DFT results

compound  space group  system  functional  lowest q = 0 optical phonon frequency ν_opt (minus sign if imaginary) [cm⁻¹]
monoclinic Sr2Ni2Ru2Si3Ge  C2  +1.5% biaxial strain in the (001) plane, other dimensions held  PET-OMat-S (machine-learned potential)  101.2
tetragonal RuCu8  I4/mmm  at 12 GPa  PET-MAD-S 1.6 (machine-learned potential)  150.3